Calculated properties

CdGa2GeAs4 in I-42m, (110) surface / r²SCAN+rVV10 / surface energy σ: 0.77 J/m²
β-Nb2N in P-31m, (11-21) surface / DFT (PBEsol) / surface energy σ: 2.54 J/m²
RbTlS in C2/m, (110) surface, 16.8 Å film / DFT (LDA) (remark: doubtful: it includes the strain energy of another functional's geometry) / surface energy σ: 0.33 J/m²
As1 S3 Tl3 in R3m, rhombohedral, (01-12) slab / r²SCAN+rVV10 / surface energy σ: 0.30 J/m²
zinc pyroarsenate in C2/m, monoclinic, (110) slab / DFT (r2SCAN) / surface energy σ: 0.51 J/m²
Co1 Rh1 in I4_1/amd, tetragonal, (001) slab, film thickness 12.9 Å / BLYP (remark: doubtful: it includes the strain energy of another functional's geometry) / surface energy σ: 1.78 J/m²
MgCu2-type terbium dialuminide, (100) slab, terminated by half a layer of Tb over 2 Al / DFT (r2SCAN) / surface energy σ: 1.50 J/m²
Co1 S4 Ti2 in C2/m, monoclinic, (100) slab, terminated by half a layer of Co over 2 S / DFT (r2SCAN) / surface energy σ: 0.66 J/m²
gudmundite (FeSbS), (11-1) slab, spin-unpolarized / DFT (r2SCAN) / surface energy σ: 1.15 J/m²
gadolinium zirconate in Fd-3m, cubic, (211) slab / DFT (r2SCAN) / surface energy σ: 1.56 J/m²
Fe5CoPt4 in Pmmm, (110) surface, 8.6 Å film / hybrid DFT (HSE06) (remark: doubtful: it includes the strain energy of another functional's geometry) / surface energy σ: 1.77 J/m²
Al5 Co1 Pd4 in P4/mmm, tetragonal, (110) slab, film thickness 4.2 Å / DFT (PBEsol) / surface energy σ: 1.64 J/m²
Al4 As6 Si1 Zn1 in I-42d, tetragonal, (107) slab / DFT (r2SCAN) / surface energy σ: 0.92 J/m²
Li4Cu2NbVS8 in P-4m2, (100) surface / DFT (r2SCAN) / surface energy σ: 0.33 J/m²
Co9 Ti1 V2 in P-3m1, trigonal, (10-10) slab / DFT (r2SCAN) / surface energy σ: 2.69 J/m²
lead bromide in P-3m1, trigonal, (10-13) slab / r²SCAN+rVV10 (remark: perhaps lowered by a distortion) / surface energy σ: 0.18 J/m²